- zincblende indium(III) phosphide (F-43m), uniaxial strain ε = +1.2% along [111]: PBEsol electron effective mass 0.04 m0; vs expt.: unstrained InP (zincblende, F-43m): electron mass = 0.08 m_e (298 K)
- cubic BAs (F-43m), +1.5% biaxial strain in the (001) plane: revPBE electron effective mass 0.30 m0
- PbGeSeTe (R3m): LDA electron effective mass 0.14 m0
- brucite MgH2O2 (P-3m1): PBE electron effective mass 0.44 m0
- RhNaTl2F6 (Fm-3m): SCAN electron effective mass 0.91 m0
- antifluorite Li2Se (Fm-3m): PW91 electron effective mass 0.30 m0
- Mg2SrN2 (P-3m1), (0001) in-plane biaxial strain of +0.8%: r2SCAN electron effective mass 0.22 m0